1. ZrTiHfN3 [Imm2, no. 44]: HSE06 hybrid DFT cell volume 132.1 Å³, number of atoms in the cell 12
2. MnW7S16 [P-6m2, no. 187]: HSE06+D3 unit cell volume 404.6 Å³, number of formula units Z 1, volume per atom 16.86 Å³